DFT results

* trigonal Y3MgH4 (P-3m1, No. 164): DFT (PBE) total spin moment 0.00 μB per formula unit
* orthorhombic BaCa2Br6 (Pnma, No. 62): r2SCAN+rVV10 total spin moment per formula unit 0.00 μB
* tetragonal Lu5Pt2Sb (I4/mcm, No. 140): DFT (r2SCAN) magnetic moment 0.00 μB/formula unit
* cubic perovskite BaVO3: WC (remark: doubtful) magnetic moment 0.01 μB/formula unit
* trigonal HfZr2N3 (P-3m1, No. 164): DFT (r2SCAN) total spin moment per formula unit 0.00 μB
* monoclinic Be2MnO3 (Cc, No. 9): r2SCAN+U+rVV10 magnetic moment 0.00 μB/formula unit
* Li2Ti3N4 (R-3m): DFT (r2SCAN) magnetic moment per formula unit 0.00 μB
* Pb2TiRuO6 (I4/m): DFT (r2SCAN) (remark: another spin order may be lower) magnetic moment 2.0 μB/formula unit